Computed values

When tetragonal vanadium(IV) fluoride in I4/mmm is calculated with r2SCAN+U+rVV10, the T<sub>N</sub> is 49 K, the molecular-field ordering temperature is 117 K, the paramagnetic Curie temperature θ<sub>p</sub> is -124 K, the spin wave (SW) bandwidth W<sub>SW</sub> is 60 meV and the maximum spin-wave velocity is 25 km/s. When orthorhombic yttrium aluminum selenide (Y<sub>3</sub>AlSe<sub>6</sub>) in Cmc2<sub>1</sub> is calculated with r²SCAN, the bulk modulus K is 58 GPa. When monoclinic niobium cadmium chloride (Nb<sub>2</sub>CdCl<sub>6</sub>) in C2/m is calculated with PBEsol+DMFT, the maximum PM-phase persistent d-shell moment is 0.299 μB, the max. instantaneous d moment is 1.607 μB and the quasiparticle mass renormalisation is 1.411. We ran r2SCAN with HSE06 band edges on sulfur-site fluorine in monoclinic strontium thiocyanate in C2/c and found that its (+1/0) CTL above the VBM is 1.02 eV, its (+1/0) CTL below the CBM is 3.99 eV, its (0/-1) CTL above the VBM is 1.03 eV and its (0/-1) CTL below the CBM is 3.98 eV.